Computed values

With DFT-PBEsol, we obtain for BaEuCu$_{2}$Se$_{2}$F$_{2}$ [#99] a total magnetic moment of 6.99 μB per formula unit.
With HSE06+D3, we obtain for chalcopyrite MgSnP$_{2}$ a net magnetic moment of 0.00 μB/formula unit.
Calculations on Ni$_{2}$CoSe$_{4}$ [#12] with DFT-r2SCAN yield a net magnetic moment of 0.00 μB per formula unit.
Calculations on UCu$_{4}$Al$_{8}$ [#139] with DFT-PBEsol (remark: other calculations of this phase find no net moment) yield a net magnetic moment of 2.94 μB per formula unit.
With DFT-r2SCAN, we obtain for Sr$_{5}$Mn$_{4}$CO$_{13}$ [#6] (remark: other calculations of this phase find no net moment) a magnetic moment per formula unit of 16.01 μB.
With DFT-r2SCAN, we obtain for Gd2S3-type Y2O3 [Pnma] a total magnetic moment of 0.00 μB/formula unit.
With MN15-L, we obtain for L12 TiCo$_{3}$ [#221] (remark: doubtful) a net magnetic moment per formula unit of 2.70 μB.
With DFT-r2SCAN, we obtain for Ni3Pt2Ga10 [I4/mmm] a magnetic moment per formula unit of 0.00 μB.
With r2SCAN+rVV10, we obtain for AlHSe [#19] a magnetic moment per formula unit of 0.00 μB.
With r2SCAN+U, we obtain for Cr2O3(AsO4) [P1] (remark: the magnetic order is undecided) a magnetic moment of 3.0 μB/formula unit.
Calculations on Ti$_{4}$H$_{5}$ [#166] with DFT-r2SCAN yield a magnetic moment of 0.78 μB/formula unit.
With DFT-r2SCAN, we obtain for dolomite-type SrSn(BO$_{3}$)$_{2}$ a net magnetic moment per formula unit of 0.00 μB.
Calculations on GaCr$_{3}$HfSe$_{8}$ [#160] with DFT-r2SCAN yield a net magnetic moment of 0.00 μB per formula unit.
Calculations on CsK2HgF6 [P21/c] with DFT-r2SCAN yield a net magnetic moment of 0.00 μB per formula unit.
Calculations on Fe$_{4}$Ni$_{5}$P$_{4}$ [#87] with DFT-r2SCAN yield a net moment of 0.00 μB/formula unit.
With r2SCANh, we obtain for BiZn$_{8}$O$_{5}$(BO$_{3}$)$_{2}$(OH)$_{3}$ [#5] a total spin moment of 0.00 μB per formula unit.
With DFT-r2SCAN, we obtain for Ti$_{7}$MnAl$_{24}$ [#123] (remark: the magnetic order is undecided) a total spin moment per formula unit of 1.96 μB.
Calculations on Sr$_{2}$InWO$_{6}$ [#14] with r2SCAN+U yield a magnetic moment per formula unit of 1.0 μB.
Calculations on MgPtSn$_{2}$ [#156] with DFT-r2SCAN yield a total spin moment of 0.00 μB per formula unit.
With DFT-PBE, we obtain for W$_{3}$Cr [#223] a magnetic moment of 0.00 μB/formula unit.
With r2SCAN+rVV10, we obtain for Sr3Ag3In8 [Immm] a magnetic moment of 0.00 μB per formula unit.
Calculations on MoNiIrSi$_{2}$ [#26] with DFT-r2SCAN yield a total magnetic moment of 0.00 μB/formula unit.
Calculations on Hg(SCN)$_{2}$ [#12] with r2SCAN+rVV10 yield a magnetic moment of 0.00 μB per formula unit.
With DFT-r2SCAN, we obtain for MoNb3S4Se4 [P3m1] a net moment per formula unit of 0.00 μB.
Calculations on UTi$_{4}$C$_{2}$N$_{3}$ [#166] with DFT-r2SCAN (remark: the magnetic order is undecided) yield a net magnetic moment of 0.00 μB/formula unit.
Calculations on CaAl$_{2}$P$_{2}$ [#166] with DFT-HSE06 yield a magnetic moment of 0.00 μB per formula unit.
With r2SCAN+rVV10, we obtain for LiCu$_{2}$AsSe$_{4}$ [#82] a magnetic moment of 0.00 μB/formula unit.
With DFT-r2SCAN, we obtain for K3Si3B2O10Cl [P1] a total magnetic moment per formula unit of 0.00 μB.
Calculations on MnPt2Pd9 [P-3m1] with DFT-r2SCAN (remark: doubtful; another spin order may be lower) yield a net magnetic moment per formula unit of 8.21 μB.
With DFT-HSE06, we obtain for Cs3MoO8 [I-42m] (remark: another spin order may be lower) a magnetic moment of 1.00 μB/formula unit.
With HISS, we obtain for MnB4 [Immm] (remark: other calculations of this phase find no net moment) a total spin moment of 0.76 μB/formula unit.
With DFT-r2SCAN, we obtain for BaCa$_{3}$Zn [#11] a magnetic moment per formula unit of 0.00 μB.